{"compound": "Cl2F2FeRb2", "space_group": "C2/m, #12", "method": "r²SCAN+U", "E_above_hull [meV atom⁻¹]": 15, "mass density [g cm⁻³]": 3.46}
{"compound": "C16H16CuN4O8", "space_group": "P-1", "method": "r²SCAN+rVV10", "E_above_hull [meV atom⁻¹]": 219, "cohesive energy (E_coh) [eV per atom]": 4.98, "mass density [g cm⁻³]": 1.87}
{"compound": "Cl6CoHoTl", "space_group": "P312, #149", "method": "r²SCAN+U+rVV10", "remark": "4f levels left out", "E_above_hull [meV atom⁻¹]": 45, "mass density [g cm⁻³]": 4.10, "net moment of the non-4f electrons [μB per formula unit]": 0.00, "ΔHf (incl. SOC) [eV per atom]": -1.734}
{"compound": "HKO6PV", "space_group": "Pbca, #61", "method": "r2SCAN meta-GGA", "E_above_hull [meV atom⁻¹]": 0.0, "cohesive energy (E_coh) [eV per atom]": 5.13, "mass density [g cm⁻³]": 2.78}
{"compound": "K3LaAc2S6", "space_group": "C2/m", "method": "r²SCAN+rVV10", "E_above_hull [meV atom⁻¹]": 3, "cohesive energy (E_coh) [eV per atom]": 4.95, "mass density [g cm⁻³]": 4.16, "ΔHf (incl. SOC) [eV per atom]": -2.193}
{"compound": "O7SnTiY2", "space_group": "Imma, #74", "method": "r2SCAN meta-GGA", "E_above_hull [meV atom⁻¹]": 10, "cohesive energy (E_coh) [eV per atom]": 6.52, "mass density [g cm⁻³]": 5.63, "ΔHf (incl. SOC) [eV per atom]": -3.240}
{"compound": "As2Hf2O12S", "space_group": "Cc, #9", "method": "r2SCAN meta-GGA", "E_above_hull [meV atom⁻¹]": 0.0, "cohesive energy (E_coh) [eV per atom]": 5.51, "mass density [g cm⁻³]": 4.39, "ΔHf (incl. SOC) [eV per atom]": -2.241}
{"compound": "F4GeSr", "space_group": "P4/nmm, #129", "method": "r²SCAN+rVV10", "E_above_hull [meV atom⁻¹]": 86, "cohesive energy (E_coh) [eV per atom]": 4.83, "mass density [g cm⁻³]": 4.65}
{"compound": "F11Fe10O9", "space_group": "P1, #1", "method": "r²SCAN+U", "E_above_hull [meV atom⁻¹]": 23, "mass density [g cm⁻³]": 4.53}
{"compound": "Ag4MnGe2S7", "space_group": "Cc", "method": "r2SCAN meta-GGA", "E_above_hull [meV atom⁻¹]": 1, "cohesive energy (E_coh) [eV per atom]": 3.51, "mass density [g cm⁻³]": 4.59}
{"compound": "Bi2NpRb2S6", "space_group": "C2/m, #12", "method": "r²SCAN+rVV10", "E_above_hull [meV atom⁻¹]": 0.0, "cohesive energy (E_coh) [eV per atom]": 3.93, "mass density [g cm⁻³]": 5.08, "ΔHf (incl. SOC) [eV per atom]": -1.127}
{"compound": "CsAuS", "space_group": "Cmcm", "method": "r²SCAN+rVV10", "E_above_hull [meV atom⁻¹]": 0.0, "cohesive energy (E_coh) [eV per atom]": 3.45, "mass density [g cm⁻³]": 6.21, "ΔHf (incl. SOC) [eV per atom]": -0.879}